According to PET-OMAD-S (machine-learned potential), B3 ZnO has a mean coefficient of linear thermal expansion at room temperature of 3.554 ppm/°C, a Grüneisen γ(300 K) of 0.537, a molar heat capacity at constant pressure and 300 K of 40.44 J/(mol K) and an entropy at 298.15 K of 45.60 J/(mol K). Measurements on ZnO (P63mc) find a Grüneisen parameter of 0.81. Measurements on ZnO (hexagonal, P63mc) find a linear thermal expansion coefficient of 4 10⁻⁶/K (single crystal, whisker). Measurements on ZnO (wurtzite, P63mc) find a standard entropy of 43.9 J/(mol K). Measurements on ZnO (zincite, P63mc) find a heat capacity of 40.417 J/(mol K) (298 K).
According to r2SCAN, Pt₆Ni₃La₂Ca (space group No. 166) has a distance to the convex hull of 76 meV atom⁻¹, an E_coh per atom of 5.62 eV per atom, a density of states at the Fermi level of 0.50 per eV per atom, an unrenormalized Sommerfeld coefficient γ0 of 14.2 mJ/(mol K²), a ρ_calc of 12.93 g/cm3 and a formation enthalpy with spin-orbit coupling of -0.769 eV per atom.
At the PBEsol+DMFT level, MoWCoNi (space group P4/nmm) (1 + 1 superlattice) shows an electronic specific heat coefficient of 10.836 mJ/(mol K²).
According to r2SCAN, AlGaZn₃Se₆ (space group No. 146) has an entropy of lattice vibrations at 50 K of 51 J/(mol K), an entropy of lattice vibrations at 100 K of 141 J/(mol K), an entropy of lattice vibrations at 200 K of 286 J/(mol K), an entropy of lattice vibrations at 298 K of 386 J/(mol K), an entropy of lattice vibrations at 600 K of 571 J/(mol K) and an entropy of lattice vibrations at 1000 K of 710 J/(mol K).